Calculated properties

At the r²SCAN level, Mg2Rh5GaB2 [P4/mbm] shows a modulus of elasticity in shear of 99.8 GPa, a Young's modulus (Y) of 257 GPa, a Poisson's coefficient ν of 0.29, a crystal density of 8.58 g cm⁻³, a B of 199 GPa and an elastic anisotropy index Aᵁ of 0.12.

At the r2SCAN+U level, Cs4Cu3F10 [C2/m] shows a formation energy per atom of -2.46 eV atom⁻¹.

According to SCAN+rVV10, antiperovskite Lu3AlC [Pm-3m] has a formation energy per atom of -0.56 eV atom⁻¹.

According to HSE, migration of the C interstitial in yttrium(III) oxide (bixbyite, 4+ charge state) (remark: this method missed its lab check) has an energy barrier for migration in three dimensions of 2.13 eV.